Computed values

crystal  space group  case  method  remark  result  experiment
Ir2S3 (010)  Pbcn  terminated by S over 2 S  DFT (r2SCAN)  -  change in distance of the outermost S atoms from the slab midplane on relaxation -0.02 angstrom  -
FeMoV2  Fm-3m  -  HISS  -  lowest optical-branch frequency at the BZ center (negative for an imaginary mode) 240.7 1/cm  -
ZrAu2Zn6  C2/m  -  DFT (r2SCAN)  -  PDOS(E_F) of zirconium 4d orbitals per eV per atom of Zr 1.11; PDOS(E_F) of gold 5d orbitals per eV per atom of Au 0.10; PDOS(E_F) of zinc 3d orbitals per eV per atom of Zn 0.006  -
Cu3SeTe2  Imm2  -  DFT (r2SCAN)  -  resistivity × MFP, worst axis 15.9 ×10⁻¹⁶ Ω m²  -
AgGa4PdY2  Amm2  -  DFT (r2SCAN)  -  average Y Bader charge 1.66 e; average Pd Bader charge -1.12 e; average Ag Bader charge -0.87 e; average Ga Bader charge -0.33 e  -
Rh5Sc4Ti  P4/mmm  -  DFT (r2SCAN)  -  average atomic basin volume of scandium from Bader analysis 10.1 Å³; average atomic basin volume of titanium from Bader analysis 9.7 Å³; average atomic basin volume of rhodium from Bader analysis 22.4 Å³  -
Ge2Ru2Y  I4/mmm  neutral missing Y atom, μ_Y at the Y-rich limit  DFT (r2SCAN)  -  energy of formation 4.77 eV  -
Sc3MgNi8  R3m  -  DFT (r2SCAN)  -  electric field gradient V_zz at Mg 0.06 ×10²¹ V/m²; η of the EFG at Mg 0.00; magnitude of e²qQ/h at the Mg site 0.300 MHz; highest nuclear quadrupole resonance frequency of magnesium 0.090 MHz  -
F2LiO2Os  P21/c  -  DFT (r2SCAN)  -  net magnetization 0.00 μB per atom  -
PPd2Pt2  Ccc2  -  DFT (r2SCAN)  -  bulk elastic modulus 194 GPa  -
I2PdTe  P-1  -  hybrid DFT (HSE06)  -  calculated band gap E_g 0.56 eV  -
AsPdSe  P213  -  DFT (r2SCAN)  -  temperature coefficient of resistance (TCR) at 300 K 0.36 % per K; resistivity ρ at T = 77 K 6.3 μΩ cm; electrical resistivity ρ at 300 K of a 8 nm wire oriented along the most favourable of the three axes 66 μΩ cm; current-weighted electron mean free path at 300 K 5.7 nm; τ_Drude (300 K) 9.4 fs; κ_e (Wiedemann–Franz, 300 K) 18 W/(m·K)  -
Ca2Si3Zn  Imm2  -  DFT (r2SCAN)  -  electric field gradient V_zz at Zn 5.42 ×10²¹ V/m²; η of the EFG at Zn 0.16; magnitude of e²qQ/h at the Zn site 16.0 MHz; highest nuclear quadrupole resonance frequency of zinc 4.77 MHz  -
HfMgSc14  P4/mmm  -  DFT (r2SCAN)  -  net magnetization 0.00 μB per atom  -
K2N4PV  I-4  -  r2SCAN shifted to the HSE06 gap  -  refractive index in the long-wavelength limit 2.40; ε_inf 5.77; refractive index at a wavelength of 589 nm 2.66; long-wavelength refractive-index anisotropy 0.028; birefringence Δn at 589 nm 0.045; optical absorption edge at 1 μm⁻¹ (direct transitions only) 2.70 eV  -
Ag2MgSc3  P4/mmm  -  DFT (r2SCAN)  -  reflectance at 450 nm 41 %; reflectance at 550 nm 46 %; reflectance at 633 nm 52 %; reflectance at 650 nm 53 %  -
Al2B6Zn  R-3m  spin-restricted  r2SCAN+rVV10  -  ρ 3.82 g/cm3; cohesive energy per atom 5.20 eV/atom; DOS at the Fermi level 0.086 per eV per atom  -
F5Fe3O2  P21/c  -  hybrid DFT (HSE06)  -  net magnetization 0.00 μB per atom  -
BiCu6O8  Fm-3m  -  DFT (r2SCAN)  may be too low, without LO-TO splitting  ω_max 557 1/cm  -
CeKSe4  P4/nbm  absolute temperature 300 K  r2SCAN+rVV10  -  κ_L,a 2.6 W/(m·K); b-axis lattice thermal conductivity 2.6 W/(m·K); phonon thermal conductivity parallel to c 0.85 W/(m·K)  -
AlCo6Sc5  Cmmm  -  DFT (r2SCAN)  -  PDOS(E_F) of scandium 3d orbitals per eV per atom of Sc 0.17; PDOS(E_F) of cobalt 3d orbitals per eV per atom of Co 0.16; PDOS(E_F) of aluminum 3p orbitals per eV per atom of Al 0.30  -
Au2SnZn2  P4/mbm  -  DFT (r2SCAN)  -  shortest Au–Zn bond length 2.71 angstrom; d_NN(Sn–Sn) 2.92 angstrom  -
Ca3SF3  R-3  at 600 K  DFT (r2SCAN)  -  phonon frequency at 50% of cumulative κ_lat (grain size 100 nm) 80 1/cm; phonon frequency at 90% of cumulative κ_lat (grain size 100 nm) 179 1/cm  -
O3SnTi  P21/m  conduction electrons  r2SCAN with spin–orbit coupling  -  Seebeck coefficient S at T = 600 K and doping concentration 1e+18 cm⁻³ -786 μV K⁻¹; Seebeck coefficient S at T = 600 K and doping concentration 1e+19 cm⁻³ -587 μV K⁻¹; Seebeck coefficient S at T = 600 K and doping concentration 1e+20 cm⁻³ -390 μV K⁻¹; Seebeck coefficient S at T = 600 K and doping concentration 1e+21 cm⁻³ -201 μV K⁻¹  -
Ba3O15Ta5 (110)  P4/mbm  terminated by half a layer of Ba over O  DFT (r2SCAN)  -  change in distance of the outermost Ba atoms from the slab midplane on relaxation 0.04 angstrom  -
ordered Ba3Sb0.5P1.5  P21/m  absolute temperature 600 K  r2SCAN+rVV10  -  median phonon mean free path for heat conduction 7.8 nm; κ-weighted median phonon speed 1.5 km/s; median heat-carrier lifetime 5.4 ps  -
B2CPd2Y (101)  I4/mmm  terminated by half a layer of Y over Pd  DFT (r2SCAN)  -  direction-averaged surface stress (tensile positive) 1.5 N/m  -
Co4GaMn15  P4/mmm  -  DFT (r2SCAN)  metallic, and in good metals electrons carry most of the heat  Pugh's ductility index (B/G) 1.68; longitudinal elastic wave velocity (v_l) 5.06 km/s; transverse wave speed c_T 2.92 km/s; mean acoustic wave velocity 3.24 km/s; T_D 407 K; minimum lattice contribution to the thermal conductivity 1.1 W/(m·K)  -
C3Ge2N3Zr8  P-3m1  -  DFT (r2SCAN)  -  absorption cross section per unit volume of a small sphere in water from 400 to 700 nm 19 μm²/μm³; absorption cross section per unit volume of a small sphere in water from 700 to 1350 nm 5.0 μm²/μm³  -
Fe2Li3Ni2O8  P-1  -  r2SCAN+U  -  convex hull distance ΔE_hull 62 meV atom⁻¹; ρ 4.49 g/cm3  -
C14H14ClN3O  P-1  -  r2SCAN+rVV10  -  atomic volume 9.5 Å³/atom  -
N6Sr  Fddd  -  r2SCAN+rVV10  -  E_form -0.29 eV/atom  formation enthalpy 8.8 kJ/mol, or 0.013 eV/atom (298 K)